Simulation summary

r2SCAN+U gives trigonal AsCrO6Sn in No. 163 a volume of 10.2 Å³ per atom.